Simulation summary

Task: estimate the HSE06 with spin–orbit coupling result for p-type transport in Nb₂Sr₃O₈ in R-3m, No. 166.
Answer: Seebeck coefficient at 600 K (doping 1e+18 per cm³) 821 μV/K, Seebeck coefficient at 600 K (doping 1e+19 per cm³) 623 μV/K, Seebeck coefficient at 600 K (doping 1e+20 per cm³) 425 μV/K and Seebeck coefficient at 600 K (doping 1e+21 per cm³) 227 μV/K

Q: What does r2SCAN with spin–orbit coupling give for p-type transport in ZrCa₂Si₄O₁₂ in P2₁/m, No. 11?
A: The Seebeck coefficient at 600 K (doping 1e+18 per cm³) is 764 μV/K, the Seebeck coefficient at 600 K (doping 1e+19 per cm³) is 565 μV/K, the Seebeck coefficient at 600 K (doping 1e+20 per cm³) is 367 μV/K and the Seebeck coefficient at 600 K (doping 1e+21 per cm³) is 173 μV/K.

Task: estimate the HSE06 with spin–orbit coupling result for n-type conduction in SnGa₂MgAs₄ in I-42m, No. 121.
Answer: Seebeck coefficient at 600 K (doping 1e+18 per cm³) -270 μV/K, Seebeck coefficient at 600 K (doping 1e+19 per cm³) -121 μV/K and Seebeck coefficient at 600 K (doping 1e+20 per cm³) -91 μV/K

Task: estimate the r2SCAN+U with spin–orbit coupling result for n-type conduction in TiInF₅ in Immm, No. 71 (remark: The electrons are so heavy that they may hop rather than move in bands, which the calculation assumes).
Answer: Seebeck coefficient at 600 K (doping 1e+18 per cm³) -817 μV/K, Seebeck coefficient at 600 K (doping 1e+19 per cm³) -618 μV/K, Seebeck coefficient at 600 K (doping 1e+20 per cm³) -420 μV/K and Seebeck coefficient at 600 K (doping 1e+21 per cm³) -222 μV/K